Computed values

Within r²SCAN and r²SCAN+rVV10, orthorhombic MgZnSe2 (magnesium zinc selenide) (#26) is found to have a largest Pockels coefficient of 1.01 pm/V, a largest n3r of 12.0 pm/V and a largest n3r over the permittivity along the field of 1.48 pm/V.